Computed values

PBE+U gives Li2MnNiF7 (space group Imma) (remark: another spin order may be lower) a magnetic moment of 6.00 μB per formula unit.

DFT-HSE06 predicts that Zr2N2S (space group P63/mmc) has a total magnetic moment per formula unit of 0.00 μB.

r²SCANh predicts that NaLi15Ta16O48 (space group P-1) has a net moment per formula unit of 0.00 μB.

r²SCAN+rVV10 gives AgBrF3 (space group P1) a net magnetic moment per formula unit of 0.00 μB.

DFT-r2SCAN gives UTa3C2N2 (space group P-3m1) a magnetic moment per formula unit of 0.00 μB.

r²SCAN+U predicts that iron phosphate (FePO4) (space group Pc) has a net moment of 0.00 μB/formula unit.

DFT-r2SCAN predicts that Pb4Sn(CO3)5 (space group P1) has a net magnetic moment of 0.00 μB/formula unit.

DFT-PBEsol gives KFe2Se3 (space group Cmcm) a net magnetic moment per formula unit of 0.41 μB.